DFT results

## orthorhombic Ag₂InSe₃ (silver indium selenide) (Fdd2, No. 43)
r2SCAN+rVV10 results
E_form: -0.3 eV atom⁻¹

## orthorhombic Cu₅Al₃ intermetallic (Cmmm, No. 65)
r²SCAN results
E_form: -0.2 eV atom⁻¹

## monoclinic NbP₂ (niobium phosphide) (C2/m, No. 12)
r²SCAN results
E_form: -0.8 eV atom⁻¹

## tetragonal CoPd₈ intermetallic (I4/mmm, No. 139)
PET-OMat-S (machine-learned potential) results
E_form: 0.0 eV atom⁻¹

## orthorhombic Y₃CSb (Cmcm, No. 63)
r²SCAN results
E_form: -0.8 eV atom⁻¹

## orthorhombic HfWSi (hafnium tungsten silicide) (Pnma, No. 62)
vdW-DF-cx results
E_form: -0.6 eV atom⁻¹

## hexagonal Ti₂As (titanium arsenide) (P6₃/mmc, No. 194)
r2SCAN+rVV10 results
E_form: -0.4 eV atom⁻¹

## orthorhombic LaSc₅Zn₆ intermetallic (Immm, No. 71)
r²SCAN results
E_form: -0.3 eV atom⁻¹

## monoclinic C₆H₁₄Bi₂I₈N₂O₄S₂ (P2₁, No. 4)
r2SCAN+rVV10 results
E_form: -0.5 eV atom⁻¹

## Ba2PaPuO6 (P21/c)
r2SCAN+U results
E_form: -3.6 eV atom⁻¹

## monoclinic ZnSc₄Hf(AsO₄)₆ (Cm, No. 8)
r²SCAN results
E_form: -2.3 eV atom⁻¹

## wurtzite LaN
GGA-PBEsol results
E_form: -1.4 eV atom⁻¹
expt.: LaN (NaCl type, Fm-3m): formation enthalpy -72 kcal/mol

## rhombohedral K₄HgSb₂ (potassium mercury antimonide) (R3̄m, No. 166)
WC results
remark: doubtful: it includes the strain energy of another functional's geometry
E_form: -0.4 eV atom⁻¹

## inverse spinel MgGa₂O₄ (Imma, No. 74)
r²SCAN results
E_form: -2.4 eV atom⁻¹

## tetragonal BaSr₂ReO₆ (barium strontium rhenium oxide) (I4/m, No. 87)
r²SCAN results
E_form: -2.5 eV atom⁻¹

## tetragonal ordered Ta₀.₇₅Nb₁.₂₅Mo (I4/mmm, No. 139)
BEEF-vdW results
E_form: -0.1 eV atom⁻¹

## LaPd2Au (P4/mmm)
r²SCAN results
E_form: -0.7 eV atom⁻¹

## orthorhombic ScGe (scandium germanide) (Cmcm, No. 63)
r²SCAN results
E_form: -0.9 eV atom⁻¹

## rhombohedral Mn₇Co intermetallic (R3̄m, No. 166)
r²SCAN results
E_form: 0.2 eV atom⁻¹

## TiSn2S5Se (P3m1)
rVV10 results
E_form: -0.7 eV atom⁻¹

## monoclinic LiBaPb₁₁ intermetallic (C2/m, No. 12)
r2SCAN+rVV10 results
E_form: -0.2 eV atom⁻¹

## tetragonal Mg₅AuZn₂ intermetallic (I4/mcm, No. 140)
r²SCAN results
E_form: -0.2 eV atom⁻¹

## hexagonal Ta₂MnSi₃ (tantalum manganese silicide) (P6₃/mmc, No. 194)
r²SCAN results
E_form: -0.5 eV atom⁻¹

## orthorhombic Y₃LuS₃O₄ (Amm2, No. 38)
SCAN results
remark: doubtful: it includes the strain energy of another functional's geometry
E_form: -3.2 eV atom⁻¹